beta-Ca2SiO4 (P21/c): theory against experiment

Heat capacity at 300 K: calculated: r2SCAN, quasi-harmonic to first order, at constant pressure, with the electrons' part, if any 129.5 J/(K mol Ca2SiO4) | measured: 128.8 J/(mol K) (heat capacity, β (larnite), 298 K); 128.6 J/(mol K) (heat capacity, β (larnite), 298.15 K)
Formation energy: calculated: the RPA on formation and cohesion (on r2SCAN's orbitals) -3.34 eV/atom; r²SCAN -3.313 eV/atom; r2SCAN+rVV10 -3.371 eV/atom; r2SCAN0 -3.351 eV/atom; HSE06 -3.139 eV/atom; LDA -3.418 eV/atom | measured: -551.5 kcal/mol, or -3.416 eV/atom (formation enthalpy, β, 298 K)
Density: calculated: r2SCAN+rVV10 3.37 g/cm³; HSE06 3.31 g/cm³; r²SCAN 3.33 g/cm³; LDA 3.5 g/cm³; r2SCAN0 3.37 g/cm³ | measured: 3.28 g/cm³ (β, 293 K)